Formula  Symmetry  Case  experiment  Theory  Result
Mg₄ZrPt₅  No. 123  -  -  DFT (r2SCAN)  states at the Fermi level 0.35 per eV per atom
Y₂Hf₂O₅S₂  No. 139  -  -  r²SCAN+SOC  valence spin splitting 0.00 meV; valence spin splitting coefficient α 0.00 eV Å; conduction spin splitting 0.00 meV; conduction spin splitting coefficient α 0.00 eV Å
BiSb3S6  P21/m  neutral S vacancy, site 2e at 0.78 0.25 0.78, S-rich  -  r²SCAN+rVV10  unrelaxed formation energy 1.88 eV; change of net moment 0.0 μB
BiAlO3  Pna21  no spin  BiAlO3 (perovskite, R3c): density = 8.201 g/cm³ (from unit-cell volume)  DFT (r2SCAN)  density 5.77 g/cm³; cohesive energy 5.10 eV/atom